First-principles data

[r2SCAN] hexagonal Ag2Sn (space group P-62m), Cd_Ag center (13-fold site), 1 of 18 replaced: substitution energy = 0.13 eV
[r2SCAN+D3(BJ)] Cu2HgSiS4 (space group Pmn21), V substituting for Si, 1 in 4 (remark: doubtful: it includes the strain energy of another functional's geometry): substitution energy = -0.32 eV
[LDA] hexagonal lanthanum oxide, Br_O center (4-fold site), 1 of 27 replaced (remark: doubtful: it includes the strain energy of another functional's geometry): substitution energy = 6.37 eV
[r2SCAN] tetragonal V3Cr2 (space group I4/mmm), W_Cr center, 1 of 10 replaced: substitution energy = 0.03 eV
[SevenNet-0 (machine-learned potential)] tetragonal SrAgCuSi2 (space group I-4m2), Zn_Ag center, 1 of 5 replaced: substitution energy = -0.29 eV
[HSE06] A15 V3Sb (space group Pm-3n), As substituting for Sb, 1 in 8: substitution energy = -0.93 eV
[r2SCAN] trigonal Sc3NiGa3Ge2 (space group P31m), Pb_Ge center, 1 of 6 replaced: substitution energy = 1.50 eV
[PBEsol] rhombohedral Zr2MoFe3 (space group R-3m), Y_Zr center, 1 of 12 replaced (remark: doubtful: it relaxed to a cell whose proportions differ from the given one's by over 8%): substitution energy = 0.84 eV